Be₂SnGeAs₄ (I4̄) was studied in mBEEF, where its conventional cell volume equals 335.2 Å³ and its number of atoms in the cell equals 16.
Within DFT-HSE06, Na2TlPTe4 (I-42m) is found to have a conventional cell volume (Z = 2) of 564.9 Å³.
IrCo₂NiSi₈ (C2/m) was studied in DFT-PBEsol, where its conventional cell volume (24 atoms) equals 317.7 Å³.
CsFeO₂ (Pnma) was studied in DFT-r2SCAN, where its conventional cell volume (16 atoms) equals 297.9 Å³.
Within r2SCAN+rVV10, manganic hydroxide (P3) is found to have a conventional cell volume of 103.0 Å³, a number of formula units Z of 2 and a volume per atom of 7.360 Å³.
Within SCAN, Pd₂AuAgSn₄ (P3̄m1) is found to have a conventional cell volume (Z = 1) of 167.5 Å³.
YCuSnSe3 (Ama2) was studied in DFT-PBEsol, where its conventional cell volume equals 547.6 Å³ and its number of atoms in the cell equals 24.
Within DFT-r2SCAN, CsCa₂Nb₃O₁₀ (P4/mmm) is found to have a conventional cell volume of 234.1 Å³, a number of formula units Z of 1 and a volume per atom of 14.63 Å³.
K₂PtP₂ (Cmcm) was studied in DFT-r2SCAN, where its conventional cell volume (Z = 4) equals 491.8 Å³.
Mg2ZrO3 (R-3) was studied in DFT-r2SCAN, where its conventional cell volume (hexagonal axes) equals 1173 Å³ and its number of atoms in the cell equals 108.
Within DFT-r2SCAN, Cs₂KAsF₆ (Fm3̄m) is found to have a conventional cell volume (40 atoms) of 784.6 Å³ and a volume per atom of 19.61 Å³.
Within DFT-PBEsol, In₂ScAlN₄ (P3m1) is found to have a conventional cell volume of 111.2 Å³, a number of atoms in the cell of 8 and a volume per atom of 13.90 Å³.
Within DFT-r2SCAN, RbLaTi₂O₆ (Amm2) is found to have a conventional cell volume of 245.8 Å³ and a number of atoms in the cell of 20.
Within DFT-PBEsol, Zn2SSe (P-4m2) is found to have a conventional cell volume of 83.10 Å³ and a number of formula units Z of 1.
Cs2HgCl2 (P4/nmm) was studied in r2SCAN+rVV10, where its conventional cell volume equals 405.2 Å³, its number of atoms in the cell equals 10 and its volume per atom equals 40.52 Å³.
Within PET-MAD-S 1.6 (machine-learned potential), Rb2KInF6 (Fm-3m) is found to have a conventional cell volume of 758.9 Å³, a number of atoms in the cell of 40 and a volume per atom of 18.97 Å³.